Simulation summary

According to r2SCAN+D3(BJ), silver(I) phosphate (P$\bar{3}$m1, trigonal) has a lowest optical-branch frequency at the BZ center (negative for an imaginary mode) of 21.09 1/cm.
At the DFT-r2SCAN level, Sr$_2$LuNbO$_6$ (P2$_1$/c, monoclinic) shows a one-dimensional r.m.s. amplitude of vibration of strontium atoms at 0 K of 0.042 Å, a one-dimensional r.m.s. amplitude of vibration of lutetium atoms at 0 K of 0.029 Å, a one-dimensional r.m.s. amplitude of vibration of niobium atoms at 0 K of 0.031 Å and a one-dimensional r.m.s. amplitude of vibration of oxygen atoms at 0 K of 0.060 Å.